We ran DFT (r2SCAN) on YPt6Ga4 (P-6m2) and found that its net moment per formula unit is 0.00 μB.